DFT results

compound	symmetry	system	functional	band gap of the bands used, in HSE06 with spin-orbit coupling [eV]
In₂S₃	R3̄c, #167	-	r2SCAN's bands fitted to HSE06's (with spin-orbit coupling)	1.47
Zn2Ge2AsP3	C2	-	r2SCAN's bands fitted to HSE06's (with spin-orbit coupling)	1.76
ordered Cd₀.₂Zn₀.₈Te	P3m1, #156	-	r2SCAN's bands fitted to HSE06's (with spin-orbit coupling)	1.49
ordered AgGaTe₀.₅Se₁.₅	C2, #5	-	r2SCAN's bands fitted to HSE06's (with spin-orbit coupling)	1.29
MgSiAsP	Cc, #9	temperature: 600, bands: hse06, carriers: electrons, doping: 19	r2SCAN's bands fitted to HSE06's (with spin-orbit coupling)	1.85